First-principles data

CrCo2Ir (P4/mmm) was studied in r²SCAN, where its nearest neighbours (Co–Co) equals 2.57 Å and its nearest neighbours (Cr–Ir) equals 2.57 Å.

Within r²SCAN, FePt9Sn2 (P4/mmm) is found to have a nearest neighbours (Fe–Pt) of 2.74 Å, a nearest neighbours (Pt–Pt) of 2.74 Å and a nearest neighbours (Pt–Sn) of 2.81 Å.

TlMnZrS3 (Cmcm, #63) was studied in r²SCAN, where its nearest neighbours (Mn–S) equals 2.33 Å, its nearest neighbours (Zr–S) equals 2.62 Å and its nearest neighbours (Tl–S) equals 3.22 Å.

TlSbH2F8 (C2/m, #12) was studied in r2SCAN+rVV10, where its nearest neighbours (H–F) equals 0.95 Å, its nearest neighbours (Sb–F) equals 1.89 Å and its nearest neighbours (Tl–F) equals 2.85 Å.

Pd2PtSi (Fmmm, #69) was studied in r²SCAN, where its nearest neighbours (Pt–Si) equals 2.39 Å and its nearest neighbours (Pd–Si) equals 2.41 Å.

Within r²SCAN, Ti2IrGa (F-43m, #216) is found to have a nearest neighbours (Ti–Ga) of 2.69 Å, a nearest neighbours (Ti–Ir) of 2.69 Å and a nearest neighbours (Ti–Ti) of 2.69 Å.

CaAs2O6 (C2/c) was studied in r²SCAN, where its nearest neighbours (As–O) equals 1.67 Å and its nearest neighbours (Ca–O) equals 2.43 Å.

Sc3P2S (P-3m1, #164) was studied in r²SCAN, where its nearest neighbours (Sc–P) equals 2.59 Å and its nearest neighbours (Sc–S) equals 2.69 Å.

Y3CrGa3Ge2 (P-62m) was studied in r²SCAN, where its nearest neighbours (Cr–Ga) equals 2.69 Å, its nearest neighbours (Ga–Ge) equals 2.73 Å and its nearest neighbours (Y–Cr) equals 2.90 Å.

Within r²SCAN, Sr2Mo2N5 (Pmm2, #25) is found to have a nearest neighbours (Mo–N) of 1.77 Å and a nearest neighbours (Sr–N) of 2.59 Å.

TaNbFe2Sb2 (Pm) was studied in r²SCAN, where its nearest neighbours (Fe–Sb) equals 2.56 Å, its nearest neighbours (Nb–Fe) equals 2.56 Å and its nearest neighbours (Ta–Fe) equals 2.56 Å.

Within r²SCAN, Zr3NiPd2Zn3 (P-62m, #189) is found to have a nearest neighbours (Ni–Zn) of 2.48 Å, a nearest neighbours (Pd–Zn) of 2.68 Å and a nearest neighbours (Zr–Ni) of 2.77 Å.

Mn2Pd4GaSb (R-3m) was studied in r²SCAN, where its nearest neighbours (Pd–Ga) equals 2.59 Å, its nearest neighbours (Mn–Pd) equals 2.63 Å and its nearest neighbours (Pd–Sb) equals 2.78 Å.

Na3MnRh2Se6 (C2/m) was studied in r²SCAN, where its nearest neighbours (Rh–Se) equals 2.52 Å, its nearest neighbours (Mn–Se) equals 2.58 Å and its nearest neighbours (Na–Se) equals 2.90 Å.

LaRuSn (C2/m, #12) was studied in r²SCAN, where its nearest neighbours (La–Ru) equals 2.61 Å and its nearest neighbours (Ru–Sn) equals 2.68 Å.

NbCoRhIr (Pmmm, #47) was studied in r²SCAN, where its nearest neighbours (Co–Ir) equals 2.68 Å and its nearest neighbours (Nb–Rh) equals 2.68 Å.

Within r²SCAN, Li3Y2NpSe6 (C2/m, #12) is found to have a nearest neighbours (Li–Se) of 2.80 Å, a nearest neighbours (Y–Se) of 2.86 Å and a nearest neighbours (Np–Se) of 2.93 Å.

Within r²SCAN, ScRuIrSi (F-43m, #216) is found to have a nearest neighbours (Ru–Si) of 2.64 Å, a nearest neighbours (Sc–Ir) of 2.64 Å and a nearest neighbours (Sc–Ru) of 2.64 Å.

Ca3La (R-3m, #166) was studied in r²SCAN, where its nearest neighbours (Ca–Ca) equals 3.85 Å and its nearest neighbours (La–La) equals 3.85 Å.

V (P6_3/mmc, #194) was studied in r²SCAN, where its nearest neighbours (V–V) equals 2.39 Å.

KTlTeF6 (P-31c, #163) was studied in r²SCAN, where its nearest neighbours (Te–F) equals 2.08 Å, its nearest neighbours (K–F) equals 2.68 Å and its nearest neighbours (Tl–F) equals 2.80 Å.

Ag2MgInSe4 (I-4, #82) was studied in r2SCAN+rVV10, where its nearest neighbours (Mg–Se) equals 2.56 Å, its nearest neighbours (In–Se) equals 2.59 Å and its nearest neighbours (Ag–Se) equals 2.60 Å.

Within r²SCAN, LaRh3PtB (P6/mmm, #191) is found to have a nearest neighbours (Rh–B) of 2.15 Å, a nearest neighbours (Rh–Pt) of 2.74 Å, a nearest neighbours (La–Rh) of 3.09 Å and a nearest neighbours (La–Pt) of 3.14 Å.

Within r²SCAN, Y3SeO7 (C2221) is found to have a nearest neighbours (Se–O) of 1.80 Å and a nearest neighbours (Y–O) of 2.20 Å.

Within r2SCAN+rVV10, TlAcSeS (R3m, #160) is found to have a nearest neighbours (Ac–S) of 2.97 Å, a nearest neighbours (Ac–Se) of 3.13 Å and a nearest neighbours (Tl–Se) of 3.29 Å.

Within r²SCAN, Mg8PtIn5 (I-4m2) is found to have a nearest neighbours (Mg–Pt) of 2.69 Å and a nearest neighbours (Mg–In) of 2.94 Å.

Within r²SCAN, Sc2MnGa5 (I4/mmm, #139) is found to have a nearest neighbours (Ga–Ga) of 2.87 Å, a nearest neighbours (Mn–Ga) of 2.87 Å and a nearest neighbours (Sc–Ga) of 2.87 Å.

Within r2SCAN+U, CaMg14CoO16 (Pmmm, #47) is found to have a nearest neighbours (Mg–O) of 2.01 Å, a nearest neighbours (Co–O) of 2.02 Å and a nearest neighbours (Ca–O) of 2.14 Å.

Within r²SCAN, Ti2Cu3Al3 (Pmmm, #47) is found to have a nearest neighbours (Ti–Cu) of 2.68 Å, a nearest neighbours (Cu–Al) of 2.69 Å and a nearest neighbours (Ti–Al) of 2.69 Å.

Ba2YNbO6 (I4/m, #87) was studied in r²SCAN, where its nearest neighbours (Nb–O) equals 2.00 Å, its nearest neighbours (Y–O) equals 2.24 Å and its nearest neighbours (Ba–O) equals 2.84 Å.

Within r2SCAN+rVV10, C33H33Fe3MoO3P3 (R3) is found to have a nearest neighbours (H–C) of 1.08 Å, a nearest neighbours (C–O) of 1.16 Å, a nearest neighbours (C–C) of 1.42 Å, a nearest neighbours (H–P) of 1.42 Å, a nearest neighbours (Mo–C) of 1.97 Å and a nearest neighbours (Fe–C) of 2.02 Å.

Within r2SCAN+U, Cs3Rb2NpF9 (P-3m1) is found to have a nearest neighbours (Np–F) of 2.17 Å, a nearest neighbours (Rb–F) of 2.67 Å and a nearest neighbours (Cs–F) of 2.87 Å.